Computed values

formula, space group, functional, result
CuPO₃F·2H₂O, "P2₁/c, No. 14", r²SCAN+U+rVV10, nearest neighbours (H–O) 0.98 Å; nearest neighbours (P–O) 1.50 Å; nearest neighbours (P–F) 1.57 Å; nearest neighbours (Cu–O) 1.91 Å
HgIrBr₆, "C2/m, No. 12", r²SCAN+rVV10, nearest neighbours (Ir–Br) 2.45 Å; nearest neighbours (Hg–Br) 2.72 Å
BaAg₂ZnF₆, "P2₁/c, No. 14", r2SCAN, nearest neighbours (Zn–F) 1.97 Å; nearest neighbours (Ag–F) 2.35 Å; nearest neighbours (Ba–F) 2.52 Å
Ca2Ag4Zn3Al, P-4m2, r2SCAN, nearest neighbours (Ag–Zn) 2.55 Å; nearest neighbours (Ag–Al) 2.64 Å; nearest neighbours (Ca–Ag) 3.23 Å